Computed values

| crystal | symmetry | method | result |
|---|---|---|---|
| Cs₃Sr₂UTe₆ | C2/m | r2SCAN+rVV10 | mean phonon frequency 83 cm⁻¹; Debye characteristic temperature from the first moment of the phonon spectrum 159 K; width of the widest forbidden frequency range between phonon bands 6 cm⁻¹; vibrational energy at 0 K 15.4 meV/atom; isochoric specific heat capacity (298 K) 0.187 J/g·K |
| Ca₂HfS₄ | Cmmm | r²SCAN | Ca-projected ⟨ωph⟩ 188 cm⁻¹; Hf-projected ⟨ωph⟩ 107 cm⁻¹; S-projected ⟨ωph⟩ 239 cm⁻¹ |
| Ta₄CN | C2/m | r²SCAN | Ta-projected ⟨ωph⟩ 153 cm⁻¹; C-projected ⟨ωph⟩ 642 cm⁻¹; N-projected ⟨ωph⟩ 528 cm⁻¹ |
| Ba4AlSbO8 | Cmmm | r²SCAN | Ba-projected ⟨ωph⟩ 114 cm⁻¹; Al-projected ⟨ωph⟩ 332 cm⁻¹; Sb-projected ⟨ωph⟩ 244 cm⁻¹; O-projected ⟨ωph⟩ 378 cm⁻¹ |
| O1-CoO2 | P-3m1 | r2SCAN+U+rVV10 | Co-projected ⟨ωph⟩ 348 cm⁻¹; O-projected ⟨ωph⟩ 510 cm⁻¹ |
| scheelite-type CaMoO4 | I41/a | r²SCAN | Ca-projected ⟨ωph⟩ 200 cm⁻¹; Mo-projected ⟨ωph⟩ 287 cm⁻¹; O-projected ⟨ωph⟩ 443 cm⁻¹ |
| BaGa₂Se₄ | I422 | r2SCAN+rVV10 | Ba-projected ⟨ωph⟩ 80 cm⁻¹; Ga-projected ⟨ωph⟩ 179 cm⁻¹; Se-projected ⟨ωph⟩ 140 cm⁻¹ |
| zinc succinate | C2/c | r²SCAN | Zn-projected ⟨ωph⟩ 181 cm⁻¹; H-projected ⟨ωph⟩ 1665 cm⁻¹; C-projected ⟨ωph⟩ 904 cm⁻¹; O-projected ⟨ωph⟩ 510 cm⁻¹ |
| BaIn₄ | I4/mmm | r²SCAN | Ba-projected ⟨ωph⟩ 64 cm⁻¹; In-projected ⟨ωph⟩ 93 cm⁻¹ |